compound & symmetry & functional & unit cell volume (24 atoms) [Å³] \\
\hline
NiPSe & Pbca & r2SCAN meta-GGA & 375.4 \\